First-principles data

Compound & Space group & Method & Volume of the unit cell [Å³] & Number of atoms in the cell \\
\hline
monoclinic Cu2GaS3 & Cc & r²SCAN & 436.6 & 24 \\